Calculated properties

rhombohedral InGaAl2Se6 [R3, no. 146] by MACE-MPA-0 (machine-learned potential) → conventional cell volume (hexagonal axes, 30 atoms) 678.7 Å³, volume per atom 22.62 Å³
trigonal ZrAl4C4 [P-3m1, no. 164] by r²SCAN → conventional cell volume (Z = 2) 212.0 Å³, volume per atom 11.78 Å³
Cs3FeI3Br2F [Pc] by r2SCAN+U → conventional cell volume (20 atoms) 817.6 Å³, volume per atom 40.88 Å³
rhombohedral RbAlSe2 [R-3m, no. 166] by PET-OMat-S (machine-learned potential) → conventional cell volume (hexagonal axes) 310.4 Å³, number of atoms in the cell 12
tetragonal TiPt7 [I4/mmm, no. 139] by r²SCAN → conventional cell volume (Z = 2) 242.8 Å³
orthorhombic TlLuHgTe3 [Cmcm, no. 63] by r2SCAN+rVV10 → conventional cell volume 759.1 Å³, number of formula units Z 4
monoclinic VFeMo6B8 [Cm, no. 8] by GGA-PBEsol → conventional cell volume 313.5 Å³, number of formula units Z 2
ZrW2Mo2C5 [P3m1] by r²SCAN → conventional cell volume 108.7 Å³, number of formula units Z 1, volume per atom 10.87 Å³
rhombohedral Hf3Fe4In [R-3m, no. 166] by GGA-PBEsol → conventional cell volume (hexagonal axes) 350.7 Å³, number of formula units Z 3
orthorhombic MgHg4STe4 [Imm2, no. 44] by GGA-PBEsol → conventional cell volume 639.6 Å³, number of atoms in the cell 20
trigonal ZrMoGaC [P3m1, no. 156] by HSE → conventional cell volume (Z = 4) 235.6 Å³
monoclinic BaAuFeF6 [C2, no. 5] by HSE (remark: doubtful: two programs disagree under PBEsol) → conventional cell volume (Z = 2) 319.1 Å³
tetragonal W2IrRhNi8 [P-4m2, no. 115] by r²SCAN → conventional cell volume 139.7 Å³, number of atoms in the cell 12
ScRh2PtB [P4/mmm] by GGA-PBEsol → conventional cell volume (Z = 1) 69.20 Å³, volume per atom 13.84 Å³
orthorhombic β-LiAlO2 by r²SCAN → conventional cell volume 160.8 Å³, number of atoms in the cell 16
CsCoF3 [P63/mmc] by SevenNet-0 (machine-learned potential) → conventional cell volume (10 atoms) 195.0 Å³
rhombohedral Ga4Al3Sb2As5 [R3m, no. 160] by r²SCAN → conventional cell volume (hexagonal axes) 1034 Å³, number of atoms in the cell 42, volume per atom 24.61 Å³
rock salt PbTe by PET-OMat-S (machine-learned potential) → conventional cell volume 283.9 Å³, number of formula units Z 4
tetragonal Hf3Co5B2 [P4/mbm, no. 127] by r²SCAN → conventional cell volume 243.8 Å³, number of atoms in the cell 20
tetragonal V3O4 [I41md, no. 109] by r2SCAN+U → conventional cell volume (28 atoms) 301.8 Å³
cubic Sr6ZrSe8 [Fm-3m, no. 225] by r²SCAN → conventional cell volume 1902 Å³, number of atoms in the cell 60
tetragonal PrAsO4 [I41/a, no. 88] by r²SCAN → conventional cell volume 311.5 Å³, number of formula units Z 4, volume per atom 12.98 Å³
orthorhombic CaThBr6 [Pmma, no. 51] by r2SCAN+rVV10 → conventional cell volume (Z = 2) 463.8 Å³, volume per atom 28.99 Å³
Cr6N [P-31m] by HSE → conventional cell volume (Z = 1) 72.99 Å³, volume per atom 10.43 Å³
cubic Au4Ga3 [I-43d, no. 220] by r²SCAN → conventional cell volume (Z = 4) 499.2 Å³
trigonal GeSSe [P3m1, no. 156] by PBE+D3 → conventional cell volume 64.91 Å³, number of formula units Z 1, volume per atom 21.64 Å³
kukharenkoite-(Ce) (Ba2Ce(CO3)3F) by r2SCAN+U → conventional cell volume 433.0 Å³, number of atoms in the cell 32, volume per atom 13.53 Å³
hexagonal HfNi6Zn [P-6m2, no. 187] by r2SCAN+rVV10 → conventional cell volume (Z = 1) 93.96 Å³, volume per atom 11.75 Å³
fangite (Tl3AsS4) by LAK → conventional cell volume 982.7 Å³, number of atoms in the cell 32, volume per atom 30.71 Å³
monoclinic HfSnGe2O8 [C2/m, no. 12] by r²SCAN → conventional cell volume 259.6 Å³, number of formula units Z 2, volume per atom 10.81 Å³
Hg2GeSiBi4 [I-4] by r²SCAN → conventional cell volume (16 atoms) 552.4 Å³
rock-salt ZrC [Fm-3m] by MS-PBEl → conventional cell volume 104.6 Å³, number of formula units Z 4